Calculations on Nb5H4 (I4/m, #87) with the RPA on the bulk modulus (on r²SCAN's orbitals) yield a bulk modulus by the RPA of 190 GPa.